Calculated properties

At the r²SCAN level, NiSi on InP(110) shows an interfacial energy of 0.957 J m-2.

At the r²SCAN level, the germanium(100)–Mo8P5 interface shows an interfacial energy of 1.16 J m-2.

At the r²SCAN level, the aluminum nitride (000-1)–AuGa interface shows an interfacial energy of 1.73 J m-2.

At the r²SCAN level, the zinc oxide (000-1)–YNi5 interface shows an interfacial energy of 0.09 J m-2.